YPd4CuGa2 in R-3m was studied in r2SCAN, where its energy above hull equals 82 meV/atom, its cohesive energy equals 4.41 eV/atom, its states at Fermi level equals 0.45 per eV per atom, its unenhanced Sommerfeld coefficient equals 8.48 mJ/(mol K²) and its density equals 9.19 g/cm³.

AlIrRuHf in F-43m was studied in r2SCAN, where its vibrational entropy (50 K) equals 7.2 J/(mol K), its vibrational entropy (100 K) equals 32.8 J/(mol K), its vibrational entropy (200 K) equals 82.4 J/(mol K), its vibrational entropy (298 K) equals 117.6 J/(mol K), its vibrational entropy (600 K) equals 184.4 J/(mol K) and its vibrational entropy (1000 K) equals 234.8 J/(mol K).

Rh2FeMg in P4/mmm was studied in r2SCAN, where its energy above hull equals 0.0 meV/atom, its cohesive energy equals 4.72 eV/atom, its states at Fermi level equals 0.29 per eV per atom, its unenhanced Sommerfeld coefficient equals 2.76 mJ/(mol K²) and its density equals 8.45 g/cm³.

Within r2SCAN+rVV10, In2TeS2 in I4_1md is found to have an isochoric heat capacity (50 K) of 48.0 J/(mol K), an isochoric heat capacity (100 K) of 78.5 J/(mol K), an isochoric heat capacity (200 K) of 107.0 J/(mol K), an isochoric heat capacity (298 K) of 116.0 J/(mol K), an isochoric heat capacity (600 K) of 122.5 J/(mol K) and an isochoric heat capacity (1000 K) of 124.0 J/(mol K).